Calculated properties

compound  symmetry  system  functional  remark  result
Ge(SO3)2  P21/c  -  DFT-r2SCAN  -  modulus of hydrostatic compression 36.5 GPa
Ti5NbC3  C2/m  -  DFT-r2SCAN  -  electron occupation of the 3d subshell per titanium atom 2.8; occupied Ti 3d band center relative to the Fermi level -1.87 eV; electron occupation of the 4d subshell per niobium atom 4.2; occupied Nb 4d band center relative to the Fermi level -2.39 eV; electron occupation of the 2p subshell per carbon atom 3.4; occupied C 2p band center relative to the Fermi level -3.48 eV
VIrGe  F-43m  -  DFT-r2SCAN  -  formation energy -0.56 eV per atom
Ra$_2$CaWO$_6$  Fm$\bar{3}$m  -  DFT-r2SCAN  -  closest W–O contact distance 1.93 Å; closest Ca–O contact distance 2.32 Å; closest Ra–O contact distance 3.01 Å
CaYTe$_2$  R$\bar{3}$m  -  r2SCAN+rVV10  -  real part of the dielectric constant at a wavelength of 633 nm 2.8; Im(ε) at 633 nm 1.8
rock-salt LaSe  Fm$\bar{3}$m  -  r2SCAN+rVV10  -  total magnetic moment per atom 0.00 μ_B/atom
NdSBr  P21/c  (10-1) surface, ending in Br over Nd  r2SCAN+rVV10  -  vertical relaxation of surface bromine (negative towards the centre of the slab) -0.17 Å
(010) La$_3$RuSn surface  P2$_1$/m  slab thickness = 7.2 Å  vdW-DF-C09  doubtful: it includes the strain energy of another functional's geometry  surface formation energy 1.37 J m-2
In$_{12}$Ga$_4$Rh$_2$O$_{15}$  Pmn2$_1$  -  r2SCAN+SOC  -  energy separation of the spin-split valence bands 2 meV; conduction-band spin splitting 0.00 meV; conduction-band spin-splitting constant α 0.05 eV Å
InBr2I  P63/mmc  -  DFT-HSE06  doubtful: two programs disagree under PBEsol  computed smallest valence-to-conduction band gap at the same k-point 2.389 eV
NaLi$_2$Y$_3$S$_6$  C2/m  -  DFT-r2SCAN  -  ⟨d⟩ from the Na site to its 6 NNs 2.825 Å
3R-ZrCl$_2$  -  electrons  r2SCAN+SOC  The undoped crystal's own electrons and holes change the coefficient by 10 μV/K or more up to 10¹⁹ per cm³ at 900 K, and the second set's often at heavier doping and lower temperature too. Those values hang on the gap, and on giving electrons and holes the same relaxation time. r2SCAN usually makes a gap too narrow. HSE06 gives these bands a gap of 1.36 eV  highest power factor normalised by the relaxation time at room temperature 21 ×10¹⁰ W/(m K² s); highest power factor normalised by the relaxation time at 600 K 46 ×10¹⁰ W/(m K² s); highest power factor normalised by the relaxation time at 900 K 69 ×10¹⁰ W/(m K² s)